Calculated properties

Within r2SCAN+rVV10, orthorhombic Co2Te2BrCl in Pmm2 is found to have a Fermi-level density of states of 0.16 per eV per atom.

Within r²SCAN, monoclinic Ca8Cu2Au in Cm is found to have a Fermi-level density of states of 0.83 per eV per atom.

monoclinic CsMn2GeI8 in C2/m was studied in r2SCAN+U+rVV10, where its Fermi-level density of states equals 0.14 per eV per atom.

Within r²SCAN, HfMnAl2 in P4/mmm is found to have a Fermi-level density of states of 0.37 per eV per atom.

tetragonal Ti2AuSi2 in P4/mbm was studied in r²SCAN, where its Fermi-level density of states equals 0.50 per eV per atom.

cubic YBe13 in Fm-3c was studied in r²SCAN, where its Fermi-level density of states equals 0.18 per eV per atom.

Within r²SCAN, Pd4Cu2Au3 in C2/m is found to have a Fermi-level density of states of 0.40 per eV per atom.

Within r²SCAN, tetragonal V3WMo4 in P4/mmm is found to have a Fermi-level density of states of 0.53 per eV per atom.

monoclinic Ge3Te4 in C2/m was studied in r2SCAN+rVV10, where its Fermi-level density of states equals 0.35 per eV per atom.

Within r²SCAN, C15 YIr2 in Fd-3m is found to have a Fermi-level density of states of 0.52 per eV per atom.

monoclinic La4RuSe2S in P2/m was studied in r2SCAN+rVV10, where its Fermi-level density of states equals 0.71 per eV per atom.

Within r²SCAN, tetragonal RbCdIn6 in P4/mmm is found to have a Fermi-level density of states of 0.28 per eV per atom.